Simulation summary

We ran DFT (PBEsol) on rutile PtO2 and found that its atomic volume is 10.9 Å³ per atom.
We ran DFT (r2SCAN) on VKAs in P4/nmm and found that its atomic volume is 29.9 Å³ per atom.
We ran r²SCAN+rVV10 on Mg(SO3F)2·2H2O in P21/c and found that its crystallographic density D_x is 2.11 g/cm^3, its signed distance to the hull of all other phases (positive above) is 35 meV per atom and its energy of cohesion is 4.13 eV per atom.
We ran DFT (r2SCAN) on BeThB5 in P4mm and found that its magnetic moment is 0.00 μB/atom.
We ran PBE+D3(BJ) on LiBiCl2Br2 in Cmmm and found that its ε_s is 19.4.
When Sr2ClF3 in Pn-3m is calculated with PET-OMAD-S (machine-learned potential) (remark: doubtful: the cell and its end members may not have kept one structure), the energy relative to the composition-weighted average of SrF2 and SrCl2 in their Fm-3m forms is 196.4 meV per atom.
When La2CeAu3Te3 in P-62m is calculated with DFT (PBE), the atomic volume is 28.9 Å³ per atom.
We ran HSE06@PBE on defect chalcopyrite Ga2ZnTe4 in I-4 (on the lattice of CdGa2Te4) and found that its calculated minimum direct energy gap is 1.702 eV. Measurements on unstrained Ga2ZnTe4 (defect chalcopyrite, I-4) find a band gap of 1.35 eV (298 K, structure uncertain).